DFT results

MgHf2In5 [Pbam, #55]
functional: r2SCAN
real part of the dielectric constant at a wavelength of 633 nm: 3.5
ε″(633 nm): 24